First-principles data

compound	symmetry	case	functional	maximum distance from H to its first-shell neighbors [Å]	volume change [%]
C6H14O5	C2	at 4.5 GPa	r²SCAN+D3(BJ)	1.099	-14.17